DFT results

HfCo2B2 in I4/mmm by HSE06 => elastic constant C33 417.2 GPa, elastic constant C44 207.8 GPa, Poisson's ratio from the Hill-averaged bulk and shear moduli 0.206, longitudinal wave velocity of the polycrystalline aggregate 6.957 km/s, transverse elastic wave velocity in the polycrystal 4.234 km/s, Debye temperature derived from elastic moduli 647.2 K
trigonal LiTlCeBr6 in #163 by r²SCAN+rVV10 => average Li Bader charge 0.91 e, average Tl Bader charge 0.73 e, average Ce Bader charge 2.05 e, average Br Bader charge -0.62 e
trigonal ordered AgIn0.5Al0.5O2 in #164 by derived from AMSET without the carriers' screening of phonons (r²SCAN's bands fitted to HSE06's, with spin-orbit coupling), and from the phonons' Boltzmann equation (r²SCAN) => peak p-type ZT at 600 K with the lattice thermal conductivity scaled from 300 K 0.137
triclinic ordered NbOI0.5Br1.5 in #1, uniaxial strain ∥ [010]: +3%, transverse dimensions constant by rVV10 => lowest ω_opt(Γ) (< 0 if imaginary) 60.32 cm^-1